triclinic Zn5Te2SSe2 (space group P1), ordering with P1 symmetry, 39% of pairs unlike by vdW-DF-cx (remark: doubtful: it includes the strain energy of another functional's geometry) → energy measured from that of the P1 ordering with an unlike-pair fraction of 67% 1.358 meV per atom
monoclinic CuAgAl2S2Te2 (space group C2), ordering with P1 symmetry, 50% of pairs unlike by AM05 (remark: doubtful: it includes the strain energy of another functional's geometry) → energy measured from that of the P1 ordering with an unlike-pair fraction of 67% 18.03 meV per atom